Calculated properties

r2SCAN+rVV10 gives the (010) surface plane of La6SiP4 (space group Cmcm) (top layer 2 La, then La) an average surface stress (fxx + fyy)/2 (positive in tension) of -0.6 N/m.
r²SCAN gives the (101) surface plane of AgPd(SO4)2 (space group C2/m) (top layer 4 O, then S) an average surface stress (fxx + fyy)/2 (positive in tension) of 0.9 N/m.
r²SCAN predicts that the (0001) surface of NiAs-type NiTe (space group P63/mmc) (ending in half a plane of Te over Ni) has an average surface stress (fxx + fyy)/2 (positive in tension) of 2.0 N/m.
r²SCAN gives the (100) surface of La2ZnAl (space group P4/mmm) (ending in half a plane of ZnAl over 2 La) an average surface stress (fxx + fyy)/2 (positive in tension) of 0.7 N/m.
r2SCAN+rVV10 predicts that the (010) surface plane of Ag2HgGeTe3S (space group Cm) (top layer Te, then Ag) has an average surface stress (fxx + fyy)/2 (positive in tension) of 0.3 N/m.
r²SCAN predicts that the (10-2) surface plane of Magnéli phase V5O9 (space group P-1) (top layer half a layer of O, then 2 O and O) has an average surface stress (fxx + fyy)/2 (positive in tension) of 1.2 N/m.
r²SCAN gives the (010) surface plane of Sc2Se2S (space group C2/m) (top layer ScSe2, then Sc2S2) an average surface stress (fxx + fyy)/2 (positive in tension) of 0.1 N/m.
r²SCAN gives the (20-21) surface plane of CaPt3Ga2 (space group P6/mmm) (top layer half a layer of Ca, then Ga) an average surface stress (fxx + fyy)/2 (positive in tension) of 1.7 N/m.